DFT results

BaHfBi₂O₈ in C2/m, No. 12
functional: DFT (r2SCAN)
average volume per atom: 15.9 Å³/atom

TlFeTc₂O₈ in P1̄, No. 2
functional: r2SCAN+U
D(E_F) with spin-orbit interaction: 0.28 per eV per atom

TiVMo2 in P4/mmm
functional: DFT (r2SCAN)
V–Mo nearest-neighbor distance: 2.65 angstrom
Ti–Mo nearest-neighbor distance: 2.73 angstrom

KTaO3/SrTiO3 on Ca0.5Pb0.5TiO3(001)
functional: a dielectric-dependent hybrid + spin-orbit coupling
band offset VBM(first layer) − VBM(second layer): -0.539 eV
calculated band gap E_g of the first layer: 3.872 eV
calculated band gap E_g of the second layer: 3.499 eV

NaSrAg₂Te₄ in I4mm, No. 107
functional: r2SCAN+rVV10
V_zz at the Sr nucleus: 2.15 ×10²¹ V/m²
asymmetry parameter of the electric field gradient at Sr: 0.00
unsigned quadrupole coupling constant (QCC) of Sr: 15.9 MHz
frequency of the uppermost Sr NQR line: 2.65 MHz

α-gallium(III) nitride, Hg on the Ga site
functional: r2SCAN, against HSE06's band edges
acceptor energy level E_A measured from the top of the valence band: 0.93 eV
deepest defect level measured from the nearest band edge: 0.93 eV

Ta₇B₂ in Cmmm, No. 65
functional: DFT (r2SCAN)
average volume per atom: 15.0 Å³/atom

HgGa₄As₄S in R3m, No. 160
functional: r2SCAN + spin-orbit coupling
remark: The undoped crystal's own electrons and holes change the coefficient by 10 μV/K or more up to 10¹⁸ per cm³ at 900 K, and the second set's often at heavier doping and lower temperature too. Those values hang on the gap, and on giving electrons and holes the same relaxation time. r2SCAN usually makes a gap too narrow. HSE06 gives these bands a gap of 1.01 eV
thermoelectric power of the undoped crystal at 300 K: -686 μV/K
thermoelectric power of the undoped crystal at 600 K: -390 μV/K
thermoelectric power of the undoped crystal at 900 K: -269 μV/K

a-Zn–Sn–O (20 at.% Zn, 20 at.% Sn and 60 at.% O), interstitial B
functional: hybrid DFT (HSE06)
remark: this method failed its lab check; a learned potential made the glass; only 3 of 6 sites gave a value; the carrier often lies away from the defect
standard deviation of the (+3/+1) trap level above E_V among sites: 0.08 eV

YAgMgF₆ in P4₂nm, No. 102, F vacancy, crystallographic site 4c, frac. coords. [0.17, 0.17, 0.51]
functional: hybrid DFT (HSE06)
remark: further charges may be stable
(+/-) level relative to the valence band maximum: 3.12 eV
(+/-) level's depth below the conduction band minimum: 1.81 eV

ordered GeSe₀.₇₅S₀.₂₅ in P1̄, No. 2, Cr on the Ge site, Wyckoff site 2i, x = 0.24, y = 0.62, z = 0.62
functional: r2SCAN+rVV10 with HSE06 band edges
no. of unpaired e⁻ (charge +1): 3
no. of unpaired e⁻ (charge 0): 4
no. of unpaired e⁻ (charge -1): 5

K₂CaMnI₆ in R3̄, No. 148
functional: r2SCAN+U+rVV10
Mn–I nearest-neighbor distance: 2.92 angstrom
Ca–I nearest-neighbor distance: 3.11 angstrom
K–I nearest-neighbor distance: 3.45 angstrom

BaAg₂MnS₄ in I222, No. 23
functional: DFT (r2SCAN)
density ρ: 4.86 g/cc

Y₂GeTe₄ in C2/m, No. 12
functional: r2SCAN+rVV10
convex hull distance ΔE_hull: 72 meV/atom
cohesive energy per atom: 4.40 eV atom⁻¹
density ρ: 5.54 g/cc
formation energy E_f calculated with spin–orbit coupling (SOC): -1.143 eV atom⁻¹

WTe₃O₁₂ in P2, No. 3
functional: DFT (r2SCAN)
second-order elastic constant C11: 89.5 GPa
second-order elastic constant C12: 53.9 GPa
second-order elastic constant C13: 25.6 GPa
second-order elastic constant C22: 198 GPa
second-order elastic constant C23: 103 GPa
second-order elastic constant C33: 199 GPa

ScVC₂ in R3̄m, No. 166
functional: DFT (r2SCAN)
E_f: -0.57 eV atom⁻¹